Simulation summary

[DFT-r2SCAN] Al2Ga2GeO8 in C2/m: cell volume (26 atoms) = 266.5 Å³
[DFT-r2SCAN] Hf2AuC (hafnium gold carbide) in R3m: cell volume (hexagonal axes) = 196.4 Å³, number of formula units Z = 3, volume per atom = 16.37 Å³
[DFT-PBEsol] intermetallic CuZnAl4 in I422: cell volume = 182.1 Å³, number of atoms in the cell = 12
[DFT-r2SCAN] Ba3CuN2O in P4/mmm: cell volume (7 atoms) = 149.3 Å³
[r²SCAN+D3(BJ)-ATM] HgZnAg2Cs2Se4 in C222: cell volume = 554.5 Å³, number of formula units Z = 2
[optB88-vdW] MoHfSe3Te in P3m1: cell volume (6 atoms) = 147.9 Å³
[DFT (LDA)] WRh2Al in P4/mmm: cell volume = 54.01 Å³, number of formula units Z = 1
[DFT-PBEsol] Si: cell volume (8 atoms) = 160.4 Å³
[DFT (LDA)] CsNCO in R3m: cell volume (hexagonal axes, Z = 3) = 291.4 Å³
[DFT-r2SCAN] SiB4O8 in I-42m: cell volume = 374.9 Å³, number of atoms in the cell = 26
[DFT (LDA)] K2Pt3Te4 (potassium platinum telluride) in Fmmm (remark: doubtful: it relaxed to a cell whose proportions differ from the given one's by over 8%): cell volume = 981.3 Å³, number of atoms in the cell = 36
[DFT-r2SCAN] Si12O23 in C2: cell volume (Z = 4) = 1774 Å³